Calculated properties

MACE-MPA-0 (machine-learned potential) run on LaOs2Ge2 (I4/mmm) finished: unit cell volume = 193.7 Å³, number of formula units Z = 2
r2SCAN run on tetragonal RhAgAuZn3 (I4/mmm) finished: cell volume = 355.0 Å³, number of formula units Z = 4
PBEsol run on Nb2TiNi (P4mm) finished: volume of the unit cell = 61.87 Å³, number of atoms in the cell = 4, volume per atom = 15.47 Å³
SevenNet-0 (machine-learned potential) run on tetragonal Ni2Ga2N (P4/mmm) finished: unit-cell volume (5 atoms) = 58.12 Å³, volume per atom = 11.62 Å³
r2SCAN run on hexagonal BaAuZn (P6_3/mmc) finished: unit cell volume = 167.2 Å³, number of atoms in the cell = 6
r2SCAN run on tetragonal LaPtSi (I4_1md) finished: volume of the conventional unit cell = 266.8 Å³, number of formula units Z = 4, volume per atom = 22.23 Å³
HSE06 run on trigonal Sr3Ga3Ge2NbO14 (P321) finished: unit cell volume = 314.0 Å³, number of atoms in the cell = 23, volume per atom = 13.65 Å³
AM05 run on paraelectric CsH2PO4 finished: volume of the unit cell (Z = 2) = 234.0 Å³